Calculations on Tl₂Cu₂SnS₄ (Ibam) with PBEsol yield a volume of the unit cell (Z = 4) of 789.1 Å³.
Calculations on KFeSe2 (C2/c) with PET-OMat-S (machine-learned potential) (remark: not the ground state) yield a unit-cell volume (Z = 4) of 446.7 Å³.
With vdW-DF-C09, we obtain for Sr₂TeS (P4/mmm) a volume of the conventional unit cell of 126.1 Å³, a number of formula units Z of 1 and a volume per atom of 31.53 Å³.
With r2SCAN, we obtain for NbW₄Mo₅ (P4/mmm) a conventional cell volume of 159.3 Å³ and a number of formula units Z of 1.
Calculations on Sr2Cu6P5 (I4/mmm) with PBEsol yield a unit cell volume (26 atoms) of 398.6 Å³.
Calculations on ilmenite NaBiO₃ with PW91 yield a conventional cell volume (hexagonal axes) of 465.5 Å³ and a number of formula units Z of 6.
With r2SCAN, we obtain for Sc₅Ta₂C₆F₂ (R3̄m) a cell volume V (hexagonal axes, Z = 3) of 549.0 Å³ and a volume per atom of 12.20 Å³.
Calculations on MgScTi (I4mm) with HSE06 yield a volume of the conventional unit cell of 127.4 Å³ and a number of formula units Z of 2.
Calculations on cubic CdS (F4̄3m) with MS2 yield a unit cell volume (Z = 4) of 202.2 Å³.
Calculations on IrCoCuAl (F4̄3m) with PBE yield a cell volume (Z = 4) of 203.7 Å³.
With PBE, we obtain for ordered Sc₀.₅Al₀.₅N (P4̄m2) a volume of the unit cell (4 atoms) of 50.35 Å³.
Calculations on Ti2Ta4V (P-1) with r2SCAN yield a cell volume (7 atoms) of 121.0 Å³ and a volume per atom of 17.29 Å³.
With r2SCAN, we obtain for Ti₃NbMo₅ (Imm2) a unit cell volume of 290.4 Å³ and a number of formula units Z of 2.
Calculations on Ni₅Ag (Cmmm) with PBEsol yield a unit cell volume (12 atoms) of 137.1 Å³ and a volume per atom of 11.42 Å³.
With PBE, we obtain for TaWMoN₃ (R3) a cell volume V (hexagonal axes, 18 atoms) of 188.7 Å³.
With PET-OMAD-S (machine-learned potential), we obtain for Y3CuIn2Al3 (P-62m) a volume of the conventional unit cell of 189.9 Å³ and a number of formula units Z of 1.
With r2SCAN, we obtain for Zr2IrGa2 (P4/mbm) a conventional cell volume of 175.0 Å³ and a number of formula units Z of 2.
Calculations on AuSeO3 (P-1) with r2SCAN+D3(BJ) yield a unit-cell volume of 163.6 Å³ and a number of atoms in the cell of 10.
Calculations on CsZnTaTe₄ (I4̄) with r2SCAN yield a unit cell volume of 546.6 Å³ and a number of atoms in the cell of 14.
With PET-MAD-S 1.6+D3(BJ) (machine-learned potential), we obtain for BaCaHgP₂ (Cmc2₁) a unit cell volume (20 atoms) of 515.4 Å³.
Calculations on NaLiBeF₄ (Pnma) with r2SCAN yield a unit cell volume (28 atoms) of 301.0 Å³.
With r2SCAN, we obtain for La₂MgCu₄Zn₃ (P4̄m2) a unit cell volume of 188.6 Å³ and a number of formula units Z of 1.
Calculations on Ga₂Al₂Te₃S₃ (Cm) with r2SCAN+rVV10 yield a conventional cell volume of 486.8 Å³ and a number of atoms in the cell of 20.
Calculations on CoCu₃ (Pmmn) with SevenNet-l3i5 (machine-learned potential) (remark: not the ground state) yield a unit cell volume (8 atoms) of 91.96 Å³.
Calculations on CdSn₂SSe₂ (P3m1) with LDA yield a conventional cell volume of 140.0 Å³ and a number of atoms in the cell of 6.
Calculations on KNa2AlF6 (Fm-3m) with r2SCAN+rVV10 yield a cell volume V of 591.2 Å³, a number of formula units Z of 4 and a volume per atom of 14.78 Å³.
With PBEsol, we obtain for Mg2Pt2Ga (Immm) a unit-cell volume of 171.7 Å³ and a number of atoms in the cell of 10.
With PBEsol, we obtain for ideal beta-cristobalite GeO2 (Fd-3m) a unit cell volume (Z = 8) of 500.1 Å³.
Calculations on Sb₂OTe₂ (C2/m) with PBE+D3 yield a unit cell volume (20 atoms) of 579.3 Å³.
With PBEsol, we obtain for GaN (P6₃/mmc) (remark: doubtful: it relaxed to a cell whose proportions differ from the given one's by over 8%) a conventional cell volume (4 atoms) of 45.43 Å³.
Calculations on Cr₃TlTe₃ (P6₃/m) with PBEsol yield a cell volume V (Z = 2) of 314.2 Å³.
With PBE, we obtain for Gd₂Be₂O₅ (Cc) a unit cell volume of 387.0 Å³ and a number of formula units Z of 4.